First-principles data

When Br3Cd3Sb (space group Pm, #6) is calculated with r2SCAN, the harmonic mean of the directional hole effective masses is 0.250 m_e.